First-principles data

Sc2Ni3P4 (P-4m2, no. 115) was studied in DFT-r2SCAN, where its reflectance at 450 nm equals 47 %, its reflectance at 550 nm equals 49 %, its reflectance at 633 nm equals 49 % and its reflectance at 650 nm equals 49 %.

A random mixed crystal of HgxZn1−xSe (x = 0.371) (F-43m, no. 216) was studied in DFT-HSE06, where its computed band gap equals 1.29 eV.